Mg<sub>4</sub>RhCd in #123 | PET-OMAD-S (machine-learned potential) (remark: doubtful: it relaxed to a cell whose proportions differ from the given one's by over 8%) | bulk modulus B<sub>0</sub> 59 GPa
titanite-type CaGe2O5 in C2/c, +1% biaxial strain in the (001) plane | r2SCAN | static dielectric constant ε<sub>0</sub> 11; vs experiment: unstrained CaGe2O5 (phase not stated): static permittivity = 10.9 (ceramic, at 10 GHz)
LaAu2Si2 in I4/mmm | PBEsol + SOC | bulk resistivity at room temperature 18 μΩ·cm
Y<sub>2</sub>O<sub>2</sub>Te in #139, self-trapped electron | r2SCAN (remark: no self-trapped carrier was found) | self-trapping energy 0.00 eV
Sr<sub>2</sub>Rh<sub>3</sub>CuSb<sub>4</sub> in #115 | r2SCAN | number of 5p electrons per antimony atom in filled states 3.7 | occupied Sb 5p band center relative to the Fermi level -3.49 eV
film of PbZrO<sub>3</sub>(001) (Pbam) on LaOF(100) (P4/nmm) | r2SCAN+rVV10 with HSE06 band edges | valence-band edge of PbZrO<sub>3</sub> above that of LaOF 1.20 eV | conduction-band edge of PbZrO<sub>3</sub> above that of LaOF -1.66 eV
Ag<sub>2</sub>SnTe<sub>2</sub>Se in #36, electrons | r2SCAN + SOC (remark: The undoped crystal's own electrons and holes change the coefficient by 10 μV/K or more up to 10¹⁸ per cm³ at 300 K, up to 10¹⁹ at 600 K and up to 10¹⁹ at 900 K, and the second set's often at heavier doping and lower temperature too. Those values hang on the gap, and on giving electrons and holes the same relaxation time. r2SCAN usually makes a gap too narrow. HSE06 gives these bands a gap of 0.37 eV) | peak τ-scaled power factor σS²/τ at 300 K under the constraint abs(S) ≥ 100 μV K⁻¹ 0.86 ×10¹⁰ W/(m K² s) | peak τ-scaled power factor σS²/τ at 600 K under the constraint abs(S) ≥ 100 μV K⁻¹ 12 ×10¹⁰ W/(m K² s)
Fm-3m Cs2TeCl6(111) on R-3m Bi2Te2S(0001) | r2SCAN+rVV10 | ideal work of separation 0.197 J/m^2 | closest atomic contact across the interface 3.77 Å | interfacial dipole energy -0.180 eV